{"formula": "Zr5Ir3H", "sg": "P63/mcm", "xc": "PBEsol, quasi-harmonic to first order, at constant pressure, with the electrons' part, if any", "heat capacity at constant pressure at 300 K by PBEsol [J/(mol K)]": 212.4}
{"formula": "Li3PdHF2", "sg": "R3m, No. 160", "xc": "a learned potential, harmonic, on a structure that the potential relaxed and DFT didn't", "ratio of the lowest phonon gap's upper edge to its lower (1 if there is no gap) by a learned potential": 1.06, "zero-point energy by a learned potential [meV per atom]": 70.2, "vibrational entropy at 298 K by a learned potential [J/(mol K)]": 137.2}
{"formula": "SnSi3", "sg": "P3m1", "xc": "PET-OMAD-S (machine-learned potential)", "lowest optical phonon at the zone centre (negative if imaginary) [cm⁻¹]": 62.46, "mean linear thermal expansion coefficient at 300 K [10⁻⁶/K]": 2.829, "thermal expansion coefficient across the c axis at 300 K [10⁻⁶/K]": 5.604, "thermal expansion coefficient along the c axis at 300 K [10⁻⁶/K]": -2.720, "mean Grüneisen parameter at 300 K": 0.388, "heat capacity at constant pressure at 300 K [J/(mol K)]": 85.88}
{"formula": "rubidium fluosilicate (Rb2SiF6)", "sg": "Fm-3m, No. 225", "xc": "PBEsol, harmonic", "top of the phonon spectrum by PBEsol [cm⁻¹]": 771, "most imaginary phonon (negative, or 0 if there is none) by PBEsol [cm⁻¹]": 0, "lowest optical phonon at Γ (negative if imaginary) by PBEsol [cm⁻¹]": 67, "harmonic heat capacity at 298 K by PBEsol [J/(mol K)]": 181.8, "frequency of the octahedra's tilt by PBEsol (negative if imaginary) [cm⁻¹]": 67}